* Ir2Ru3Mg2Si3 (R-3m): r2SCAN mass density 10.46 g cm⁻³, E_coh 5.64 eV per atom, total density of states (TDOS) at E_F 0.27 per eV per atom
* Mo3BaO3N2 (Pmna): r2SCAN K_0 230 GPa
* B1 yttrium antimonide: r²SCAN+rVV10 mass density 5.92 g cm⁻³, formation energy with respect to competing phases -293 meV per atom, E_coh 4.97 eV per atom, total density of states (TDOS) at E_F 0.11 per eV per atom; vs measured: density = 5.97 g/cm³ (298 K), cohesive energy = 911 kJ/mol (heats of formation)
* ZnPbGeO4 (Cc): r2SCAN mass density 6.37 g cm⁻³, formation energy with respect to competing phases 0 meV per atom, E_coh 4.44 eV per atom